* YNiSb(100) (F-43m)/Cu2CdSiTe4(001) (I-42m) heterojunction: r2SCAN+rVV10 with HSE06 band edges valence offset (film less substrate) 0.832 eV, conduction offset (film less substrate) 0.0930 eV
* GaZr2(PO4)3 (R-3c), holes: HSE06 with spin–orbit coupling (remark: The holes are so heavy that they may hop rather than move in bands, which the calculation assumes) highest power factor over relaxation time (300 K) 4.5 ×10¹⁰ W/(m K² s), highest power factor over relaxation time (600 K) 3.1 ×10¹⁰ W/(m K² s), highest power factor over relaxation time (900 K) 2.3 ×10¹⁰ W/(m K² s)
* Ta4InC3 (#194): DFT (r2SCAN) mean Bader basin volume (Ta) 12.7 Å³, mean Bader basin volume (In) 21.9 Å³, mean Bader basin volume (C) 11.3 Å³
* Hf2FePdCu2Al2 (#115): DFT (r2SCAN) mean Bader charge (Hf) 1.49 e, mean Bader charge (Fe) -1.30 e, mean Bader charge (Pd) -1.79 e, mean Bader charge (Cu) -0.97 e, mean Bader charge (Al) 1.03 e
* SrPdAsO6 (#149): DFT (r2SCAN) mean Bader charge (Sr) 1.71 e, mean Bader charge (Pd) 1.61 e, mean Bader charge (As) 2.86 e, mean Bader charge (O) -1.03 e
* Ag2BiTeO6 (#148): DFT (r2SCAN) states at the Fermi level 0.44 per eV per atom
* In2GaSb3 (#156): DFT (r2SCAN) (remark: without LO-TO splitting) highest zone-center phonon 207 cm⁻¹
* MgGa6Sn (Amm2): DFT (r2SCAN) electrons per atom (filled shells, Sn 5p) 2.5, band centre from the Fermi level (filled shells, Sn 5p) -3.45 eV